{"formula": "Ga4 Hf1 Ti1 Zr4", "sg": "P4/m, tetragonal", "xc": "rVV10", "remark": "another spin order may be lower", "total spin moment [μB/formula unit]": 1.56}
{"formula": "Ba18 Hf8 Ni1 O36", "sg": "I4/mmm, tetragonal", "xc": "r²SCAN+U", "total spin moment [μB/formula unit]": 0.00}